{"compound": "HfAuCu4", "space_group": "F-43m", "method": "r2SCAN-L", "average volume per atom [Å³ per atom]": 14}
{"compound": "tetragonal Ni6Ga2N", "space_group": "P4/mmm", "method": "DFT-r2SCAN", "average volume per atom [Å³ per atom]": 11}